Calculated properties

[MS0] orthorhombic CaZrO3 in Pnma: onset of strong absorption (10 per μm) = 4.924 eV, reflectance at 589 nm = 12.59 %, refractive index at 589 nm = 2.100, extinction coefficient at 589 nm = 0.000, refractive index at 193 nm = 2.509, extinction coefficient at 193 nm = 1.277; vs experiment: refractive index 2.06 (orthorhombic perovskite, at 589 nm, greatest principal value)
[DD-r2SCANH] Kr in Fm-3m: onset of strong absorption (10 per μm) = 12.34 eV, reflectance at 589 nm = 2.327 %, refractive index at 589 nm = 1.360, extinction coefficient at 589 nm = 0.000, refractive index at 193 nm = 1.403, extinction coefficient at 193 nm = 0.000; vs experiment: Kr (solid, Fm-3m): refractive index 1.367 (at 589 nm, 67 K)